r2SCAN meta-GGA run on NbWMo2B4 in Amm2 finished: volume of the unit cell = 169.0 Å³, number of formula units Z = 2, volume per atom = 10.56 Å³
r2SCAN meta-GGA run on MnNi5 in Amm2 finished: volume of the unit cell = 132.3 Å³, number of atoms in the cell = 12
optPBE-vdW run on VCrCl4I2 in C2/m, No. 12 (remark: not the ground state) finished: volume of the unit cell (16 atoms) = 466.9 Å³
SevenNet-l3i5+D3(BJ) (machine-learned potential) run on 2H-copper scandium oxide finished: volume of the unit cell = 101.6 Å³, number of atoms in the cell = 8
SCAN run on bct tin in I4/mmm, No. 139 finished: volume of the unit cell (2 atoms) = 53.70 Å³
r2SCAN meta-GGA run on AgBTe2 in I-42d, No. 122 finished: volume of the unit cell (Z = 4) = 388.3 Å³
r2SCAN meta-GGA run on BaAu2As4 in Fddd, No. 70 finished: volume of the unit cell (Z = 8) = 1489 Å³
r2SCAN+U run on nickel tantalate in P-1, No. 2 finished: volume of the unit cell = 335.3 Å³, number of atoms in the cell = 27
DFT (PBEsol) run on Cd3ZnS3Te in Amm2, No. 38 finished: volume of the unit cell = 332.6 Å³, number of atoms in the cell = 16
r2SCAN meta-GGA run on OsW2Te4 in P-1, No. 2 finished: volume of the unit cell (Z = 2) = 364.1 Å³
r2SCAN+rVV10 run on Ag2AlSbSe4 in P1, No. 1 finished: volume of the unit cell = 203.1 Å³, number of formula units Z = 1
HSE06 hybrid DFT run on MgGeSb2 in I-42d, No. 122 finished: volume of the unit cell (16 atoms) = 501.4 Å³
rVV10 run on TiMoS2Te2 in P3m1, No. 156 finished: volume of the unit cell (Z = 1) = 138.8 Å³, volume per atom = 23.14 Å³
r2SCAN meta-GGA run on Tb2ScNi6Al9 in P6/mmm, No. 191 finished: volume of the unit cell (18 atoms) = 277.2 Å³, volume per atom = 15.40 Å³
r2SCAN meta-GGA run on Ba2NiAgN in P4/mmm, No. 123 finished: volume of the unit cell (Z = 1) = 119.9 Å³, volume per atom = 23.98 Å³
optB88-vdW run on VCo3B2 in P6/mmm finished: volume of the unit cell = 57.01 Å³, number of atoms in the cell = 6
r2SCAN meta-GGA run on Li2SiO3 in Cmc21 finished: volume of the unit cell = 234.2 Å³, number of formula units Z = 4
r2SCAN meta-GGA run on Sr2AuH3 in P-3m1 finished: volume of the unit cell (Z = 1) = 108.8 Å³
vdW-DF3-opt2 run on CsAsO3 in R-3, No. 148 finished: volume of the unit cell (hexagonal axes) = 561.3 Å³, number of atoms in the cell = 30, volume per atom = 18.71 Å³
DFT (PBE) run on YScSi in I4/mmm, No. 139 finished: volume of the unit cell = 274.3 Å³, number of atoms in the cell = 12, volume per atom = 22.86 Å³
DFT (PBE) run on ThFe3Co2 in P6/mmm, No. 191 finished: volume of the unit cell (6 atoms) = 89.28 Å³, volume per atom = 14.88 Å³
r2SCAN meta-GGA run on Sn2Nb2O7 in C2/m, No. 12 finished: volume of the unit cell = 314.4 Å³, number of atoms in the cell = 22, volume per atom = 14.29 Å³
MACE-MPA-0+D3(BJ) (machine-learned potential) run on ZrTiS4 in P2/m, No. 10 finished: volume of the unit cell = 124.4 Å³, number of formula units Z = 1
r2SCAN+D3(BJ) run on C5H5ClIN in P2_1/m, No. 11 finished: volume of the unit cell = 363.4 Å³, number of formula units Z = 2
SevenNet-l3i5 (machine-learned potential) run on InGa2AlP3As in Cm, No. 8 finished: volume of the unit cell (32 atoms) = 727.5 Å³
r2SCAN+rVV10 run on MnPdSb6 in Pn-3, No. 201 finished: volume of the unit cell (32 atoms) = 834.9 Å³, volume per atom = 26.09 Å³
r2SCAN+rVV10 run on Li2SrBi2 in P4/nmm, No. 129 finished: volume of the unit cell = 265.7 Å³, number of atoms in the cell = 10, volume per atom = 26.57 Å³
r2SCAN meta-GGA run on CaLa3Mg5 in P4/nmm, No. 129 finished: volume of the unit cell = 1096 Å³, number of atoms in the cell = 36, volume per atom = 30.44 Å³
DFT (PBE) run on ZrWN2 in P-3m1, No. 164 finished: volume of the unit cell = 44.81 Å³, number of atoms in the cell = 4
DFT (PBEsol) run on L10 FeNi in P4/mmm, No. 123 finished: volume of the unit cell = 21.60 Å³, number of formula units Z = 1
DFT (PBEsol) run on LaY2Zn6Al6 in Fmmm finished: volume of the unit cell = 1099 Å³, number of formula units Z = 4
SevenNet-l3i5 (machine-learned potential) run on YSc2N3 in C2/m, No. 12 finished: volume of the unit cell = 151.4 Å³, number of formula units Z = 2